[DFT-r2SCAN] Cs2NaZrOF5 (I4mm): electron effective mass = 10.00 electron masses
[r2SCAN + spin-orbit coupling] hexagonal FeInO3 (P63/mmc, No. 194): magnetic anisotropy constant = 1.08 MJ/m³, magnetic anisotropy energy = 0.40 meV per magnetic atom
[HSE06 on a learned potential's paths] La3CuSiSe7 (P63), Cu migration by the vacancy mechanism, charge: 1, path: the easiest: migration barrier = 0.46 eV
[r2SCAN+U] RbUCl4 (C2/c, No. 15): energy above hull = 86 meV/atom, density = 3.99 g/cm³
[DFT-HSE06] CsGe (P-43n, No. 218): calculated band gap = 1.95 eV
[rev-vdW-DF2] Cs2LiGaF6 (Fm-3m): calculated band gap = 5.74 eV
[r2SCAN+rVV10] CaF2(111) [Fm-3m] on NdSF(001) [P4/nmm]: work of separation = 0.63 J/m², shortest distance across = 2.21 Å, interface dipole = -1.39 eV
[r2SCAN+rVV10 with HSE06 band edges] SiGe(110) [F-43m] with a RbYS2(11-20) [R-3m] overlayer: valence offset (film less substrate) = -2.25 eV, conduction offset (film less substrate) = -0.03 eV
[DFT-r2SCAN] ScPd2Ga on CdTe(001): interface energy = 0.31 J/m²
[HISS+SOC] BaSrPtSi, (11-20) film, about 11 Å thick (on the ordered crystal's own axes), with K for the outermost Ba: density of states within about 0.2 eV of the Fermi level = 0.520 states/eV per atom
[r2SCAN+U shifted to the HSE06 gap] Mn5Cr(PO4)6 (P1, No. 1): calculated onset above band gap = 0.16 eV, onset of direct absorption at 10 per μm = 2.61 eV, direct absorption at 589 nm = 0.12 per μm, efficiency of an ideal solar cell 0.5 μm thick by direct absorption = 17.0 %
[DFT-r2SCAN] Y2PtGe6 (Amm2, No. 38): states at the Fermi level = 0.23 per eV per atom
[DFT-r2SCAN] Nd2AlO3N (I4mm, No. 107), at 600 K: lattice thermal conductivity within one 100 nm grain (a) = 3.9 W/(m K), lattice thermal conductivity within one 100 nm grain (b) = 3.9 W/(m K), lattice thermal conductivity within one 100 nm grain (c) = 2.9 W/(m K)
[DFT-r2SCAN] ScMnRuSi2 (I-4m2, No. 119): absorption of a small sphere in water (400 to 700 nm) = 15 μm²/μm³, absorption of a small sphere in water (700 to 1350 nm) = 4.5 μm²/μm³
[DFT-r2SCAN] HfCo4Sn6 (I-42m, No. 121): calculated band gap with spin-orbit coupling = 0.00 eV
[r2SCAN+rVV10] CsHg2InBr8 (P-1, No. 2): mean Bader charge (Cs) = 0.87 e, mean Bader charge (Hg) = 0.72 e, mean Bader charge (In) = 1.50 e, mean Bader charge (Br) = -0.48 e